r2SCAN gives cubic triiron silicide in Pm3̄m an interband ε2 (0.5 eV) of 40, an interband ε2 (0.75 eV) of 30, an interband ε2 (1 eV) of 22, an interband ε2 (1.25 eV) of 23, an interband ε2 (1.5 eV) of 25 and an interband ε2 (2 eV) of 30.
r2SCAN gives monoclinic Ba₃Ag₄Al₂ in C2/m an interband ε2 (3 eV) of 5.7 and an interband ε2 (5 eV) of 4.4.
r2SCAN gives monoclinic Pt₄AuP in C2/c an interband ε2 (3 eV) of 14 and an interband ε2 (5 eV) of 9.3.
r2SCAN gives tetragonal PdGa₄Al in I4/mcm an interband ε2 (0.5 eV) of 61, an interband ε2 (0.75 eV) of 54, an interband ε2 (1 eV) of 52, an interband ε2 (1.25 eV) of 59, an interband ε2 (1.5 eV) of 60 and an interband ε2 (2 eV) of 43.
r2SCAN gives tetragonal HfZr₂Pd₉ in P4/mmm an interband ε2 (0.5 eV) of 4.9, an interband ε2 (0.75 eV) of 6.6, an interband ε2 (1 eV) of 12, an interband ε2 (1.25 eV) of 15, an interband ε2 (1.5 eV) of 19 and an interband ε2 (2 eV) of 36.
r2SCAN gives monoclinic Na₂MgIrO₄ in P2/m an interband ε2 (3 eV) of 1.2 and an interband ε2 (5 eV) of 1.1.
r2SCAN gives Pd8Au2In in C2/m an interband ε2 (0.5 eV) of 87, an interband ε2 (0.75 eV) of 70, an interband ε2 (1 eV) of 46, an interband ε2 (1.25 eV) of 34, an interband ε2 (1.5 eV) of 26 and an interband ε2 (2 eV) of 17.
r2SCAN predicts that tetragonal V₂AuSn in I4/mmm has an interband ε2 (3 eV) of 18 and an interband ε2 (5 eV) of 11.
r2SCAN predicts that tetragonal Hf₂TiInB in P4/mmm has an interband ε2 (0.5 eV) of 58, an interband ε2 (0.75 eV) of 20, an interband ε2 (1 eV) of 9.2, an interband ε2 (1.25 eV) of 8.9, an interband ε2 (1.5 eV) of 13 and an interband ε2 (2 eV) of 17.
r2SCAN predicts that orthorhombic Ba₃Au₂Ga₂ in Immm has an interband ε2 (0.5 eV) of 51, an interband ε2 (0.75 eV) of 34, an interband ε2 (1 eV) of 28, an interband ε2 (1.25 eV) of 26, an interband ε2 (1.5 eV) of 21 and an interband ε2 (2 eV) of 11.
r2SCAN predicts that hexagonal columbium in P6₃/mmc has an interband ε2 (0.5 eV) of 65, an interband ε2 (0.75 eV) of 55, an interband ε2 (1 eV) of 60, an interband ε2 (1.25 eV) of 55, an interband ε2 (1.5 eV) of 51 and an interband ε2 (2 eV) of 40.
r2SCAN gives orthorhombic zirconium diphosphide in Pnma an interband ε2 (3 eV) of 22 and an interband ε2 (5 eV) of 17.